Q: What does r2SCAN+SOC give for InGeS₃ (P3̄1m)?
A: The undoped Seebeck coefficient at 900 K is -554 μV K⁻¹.

Task: estimate the HSE06+SOC result for SrZrSe₃ (Pnma).
Answer: undoped Seebeck coefficient at 600 K 51 μV K⁻¹ and undoped Seebeck coefficient at 900 K 15 μV K⁻¹

Q: What does HSE06+SOC give for YGaI (P-3m1)?
A: The undoped Seebeck coefficient at room temperature is -62 μV K⁻¹, the undoped Seebeck coefficient at 600 K is -78 μV K⁻¹ and the undoped Seebeck coefficient at 900 K is -86 μV K⁻¹.

Q: What does r2SCAN+SOC give for Sc₃IrC₄ (C2/m) (remark: The undoped crystal's own electrons and holes change the coefficient by 10 μV/K or more up to 10²¹ per cm³ at 300 K, up to 10²¹ at 600 K and up to 10²¹ at 900 K, and the second set's often at heavier doping and lower temperature too. Those values hang on the overlap, and on giving electrons and holes the same relaxation time. r2SCAN can close a real gap)?
A: The undoped Seebeck coefficient at room temperature is 26 μV K⁻¹, the undoped Seebeck coefficient at 600 K is 20 μV K⁻¹ and the undoped Seebeck coefficient at 900 K is 18 μV K⁻¹.

Q: What does r2SCAN+SOC give for Yb₂CdSb₂ (Cmc2₁) (remark: The undoped crystal's own electrons and holes change the coefficient by 10 μV/K or more up to 10²¹ per cm³ at 300 K, up to 10²¹ at 600 K and up to 10²¹ at 900 K, and the second set's often at heavier doping and lower temperature too. Those values, of which some even have their sign reversed, hang on the overlap, and on giving electrons and holes the same relaxation time. r2SCAN can close a real gap. HSE06 gives these bands no gap; The holes are so heavy that they may hop rather than move in bands, which the calculation assumes)?
A: The Seebeck coefficient along a at zero doping and T = 300 K is -80 μV K⁻¹, the Seebeck coefficient along a at zero doping and T = 600 K is -67 μV K⁻¹, the Seebeck coefficient along a at zero doping and T = 900 K is -59 μV K⁻¹, the Seebeck coefficient along b at zero doping and T = 300 K is 7 μV K⁻¹, the Seebeck coefficient along b at zero doping and T = 600 K is -81 μV K⁻¹ and the Seebeck coefficient along b at zero doping and T = 900 K is -142 μV K⁻¹.

Q: What does r2SCAN+SOC give for RbBa₄Sb₃O (I4/mcm) (remark: The undoped crystal's own electrons and holes change the coefficient by 10 μV/K or more up to 10¹⁸ per cm³ at 900 K, and the second set's often at heavier doping and lower temperature too. Those values hang on the gap, and on giving electrons and holes the same relaxation time. r2SCAN usually makes a gap too narrow. HSE06 gives these bands a gap of 1.51 eV)?
A: The Seebeck coefficient along a at zero doping and T = 600 K is -310 μV K⁻¹, the Seebeck coefficient along a at zero doping and T = 900 K is -299 μV K⁻¹, the Seebeck coefficient Sc of the undoped material at 600 K is -95 μV K⁻¹ and the Seebeck coefficient Sc of the undoped material at 900 K is -210 μV K⁻¹.

Task: estimate the HSE06+SOC result for AgCu2NbSe4 (P-42m).
Answer: Seebeck coefficient Sc of the undoped material at 900 K 579 μV K⁻¹

Q: What does HSE06+SOC give for BaAgAuSiTe4 (C2)?
A: The intrinsic Seebeck coefficient along the direction of highest electrical conductivity at room temperature is 441 μV K⁻¹, the intrinsic Seebeck coefficient along the direction of highest electrical conductivity at 600 K is 245 μV K⁻¹, the intrinsic Seebeck coefficient along the direction of highest electrical conductivity at 900 K is 181 μV K⁻¹, the Seebeck coefficient S of the undoped material at room temperature along the axis of second-highest conductivity is -83 μV K⁻¹, the Seebeck coefficient S of the undoped material at 600 K along the axis of second-highest conductivity is -67 μV K⁻¹ and the Seebeck coefficient S of the undoped material at 900 K along the axis of second-highest conductivity is -53 μV K⁻¹.

Q: What does r2SCAN+SOC give for YAg3Te3 (R-3)?
A: The undoped Seebeck coefficient at 600 K is 327 μV K⁻¹ and the undoped Seebeck coefficient at 900 K is 302 μV K⁻¹.

Task: estimate the r2SCAN+SOC result for AgAuTeSe₃ (P2₁/m) (remark: The undoped crystal's own electrons and holes change the coefficient by 10 μV/K or more up to 10¹⁹ per cm³ at 300 K, up to 10²⁰ at 600 K and up to 10²⁰ at 900 K, and the second set's often at heavier doping and lower temperature too. Those values hang on the overlap, and on giving electrons and holes the same relaxation time. r2SCAN can close a real gap. HSE06 gives these bands a gap of 0.28 eV).
Answer: intrinsic Seebeck coefficient along the direction of highest electrical conductivity at room temperature -74 μV K⁻¹, intrinsic Seebeck coefficient along the direction of highest electrical conductivity at 600 K -82 μV K⁻¹, intrinsic Seebeck coefficient along the direction of highest electrical conductivity at 900 K -92 μV K⁻¹, Seebeck coefficient S of the undoped material at room temperature along the axis of second-highest conductivity 117 μV K⁻¹, Seebeck coefficient S of the undoped material at 600 K along the axis of second-highest conductivity 104 μV K⁻¹ and Seebeck coefficient S of the undoped material at 900 K along the axis of second-highest conductivity 83 μV K⁻¹

Q: What does HSE06+SOC give for Ba₂RhTeO₆ (R3̄m)?
A: The Seebeck coefficient along a at zero doping and T = 900 K is 708 μV K⁻¹.

Q: What does HSE06+SOC give for SrAuScSe₃ (P2₁/m)?
A: The intrinsic Seebeck coefficient along the direction of highest electrical conductivity at room temperature is 139 μV K⁻¹, the intrinsic Seebeck coefficient along the direction of highest electrical conductivity at 600 K is 117 μV K⁻¹, the intrinsic Seebeck coefficient along the direction of highest electrical conductivity at 900 K is 100 μV K⁻¹, the Seebeck coefficient S of the undoped material at room temperature along the axis of second-highest conductivity is -573 μV K⁻¹, the Seebeck coefficient S of the undoped material at 600 K along the axis of second-highest conductivity is -360 μV K⁻¹ and the Seebeck coefficient S of the undoped material at 900 K along the axis of second-highest conductivity is -290 μV K⁻¹.